Y2Cu2O5 in Pnma was studied in r2SCAN+U, where its bulk modulus equals 117 GPa.

PtNi3Al4 in Cmmm was studied in DFT-PBEsol, where its bulk modulus equals 180 GPa.

Within PET-OMAD-S (machine-learned potential), ordered Sn0.5Si0.5O2 in P2/c is found to have a bulk modulus of 231 GPa.

CaMg4Sn2 in P42/mnm was studied in DFT-r2SCAN, where its bulk modulus equals 44 GPa.

Within DFT-r2SCAN, Sr7GeN6 in Pbcn is found to have a bulk modulus of 67 GPa.

Within DFT-r2SCAN, Si8BC6N in P21/m is found to have a bulk modulus of 212 GPa.

Within DFT-r2SCAN, YCoNiSi2 in I-4m2 is found to have a bulk modulus of 144 GPa.

Within DFT-r2SCAN, Mg2Al4ZrTiN8 in P1 is found to have a bulk modulus of 172 GPa.